Simulation summary

DFT (r2SCAN) predicts that Y2GaAl7 (space group C2/m) has a net magnetization of 0.00 μB/atom.